{"formula": "As2 Ba2 Sr1", "sg": "P-3m1", "case": "+1.5% (0001) biaxial strain", "xc": "DFT-HSE06", "strain along the (0001) plane normal [%]": -1.498}
{"formula": "Mo3 S6 Te2 Ti1", "sg": "P3m1", "case": "-1.5% (0001) biaxial strain", "xc": "r2SCAN+D3(BJ)", "strain along the (0001) plane normal [%]": 0.621}
{"formula": "Cu1 O1 Sc2", "sg": "R3m", "case": "-1.5% (0001) biaxial strain", "xc": "DFT-r2SCAN", "strain along the (0001) plane normal [%]": 1.115}
{"formula": "Al1 Pd1 Ti1", "sg": "P63/mmc", "case": "+1% (0001) biaxial strain", "xc": "DFT-r2SCAN", "strain along the (0001) plane normal [%]": -1.059}